Calculated properties

[HSE12] HgPtCs2Br6 (I4/mmm, tetragonal), (100) slab, slab thickness = 3.9 Å: calculated band gap = 2.75 eV
[r²SCANh] Ga2SrO3S (R-3, rhombohedral): formation energy from the elements = -2.22 eV per atom
[hybrid DFT (HSE06)] amorphous tantalum-oxygen (28.6 at.% Ta and 71.4 at.% O), H_i, site-to-site average (remark: this method failed its lab check; a learned potential made the glass; the carrier often lies away from the defect): (+/0) thermodynamic transition level above the valence band edge = 4.55 eV, (+/0) thermodynamic transition level below the conduction band edge = 0.33 eV, (0/-) thermodynamic transition level above the valence band edge = 3.76 eV, (0/-) thermodynamic transition level below the conduction band edge = 1.12 eV
[r²SCAN+rVV10 with HSE06 band edges] In (101) in contact with LaScO3 (001): n-type SBH = 2.29 eV
[r²SCAN+U] CrNb3P6O24 (R3, rhombohedral): pressure coefficient of the band gap dE_g/dP = -9.9 meV/GPa, calculated volume deformation potential of the band gap a_V = 0.66 eV, calculated direct band gap deformation potential ∂E_g,dir/∂ln V = 0.31 eV, logarithmic volume derivative of the magnetic moment = -0.04, bulk modulus = 66.8 GPa
[r²SCAN+rVV10] GaInTlBr3 (P2_1/m, monoclinic): electric field gradient (EFG) V_zz at thallium nuclei = -4.89 ×10²¹ V/m², (V_xx − V_yy)/V_zz at the Tl site = 0.11, electric field gradient (EFG) V_zz at indium nuclei = -6.95 ×10²¹ V/m², (V_xx − V_yy)/V_zz at the In site = 0.52, absolute value of the nuclear quadrupole coupling constant of indium = 130 MHz, maximum indium nuclear quadrupole resonance (NQR) frequency = 21.2 MHz
[r²SCAN+rVV10 with HSE06 band edges] zinc-blende InP (F-43m), interstitial Al: number of unpaired electrons in the +3 charge state = 0.00, number of unpaired electrons in the +2 charge state = 1, number of unpaired electrons in the +1 charge state = 0.00
[DFT (PBEsol)] Al2RuNb (P4/mmm, tetragonal): electronic DOS in a window of about ±0.4 eV centered on the Fermi energy = 0.583 states/eV per atom, G_H = 98.46 GPa, Hill Young's modulus E_H = 249.3 GPa, C11 = 314.8 GPa, C12 = 103.7 GPa, C13 = 130.2 GPa